DFT results

According to r²SCAN, the zirconium nickel silicide Zr2Ni14Si3 [R-3m, rhombohedral] has a spectral extent of optical hyperbolicity of 0.00 eV and an average interband contribution to Im(ε) in the 800–2500 nm range of 63.

According to r²SCAN, Ag2Zn6Ga3 intermetallic [P-1, triclinic] has a spectral extent of optical hyperbolicity of 0.00 eV and an average interband contribution to Im(ε) in the 800–2500 nm range of 75.

At the r²SCAN level, Sc5NS4 [I4/m] shows a spectral extent of optical hyperbolicity of 0.00 eV and an average interband contribution to Im(ε) in the 800–2500 nm range of 17.

At the r²SCAN level, Ni8In2Sb [C2/m] shows a spectral extent of optical hyperbolicity of 0.00 eV and an average interband contribution to Im(ε) in the 800–2500 nm range of 34.